Ca-Ni-In compound Ca₃Ni₈In₄ (P6₃mc, no. 186); DFT (r2SCAN) (remark: metallic, and in good metals electrons carry most of the heat); K/μ: 2.41; longitudinal sound velocity: 4.57 km s⁻¹; transverse sound velocity: 2.36 km s⁻¹; average elastic wave velocity vm: 2.65 km s⁻¹; TD: 306 K; minimum lattice thermal conductivity κ_min: 0.78 W m⁻¹ K⁻¹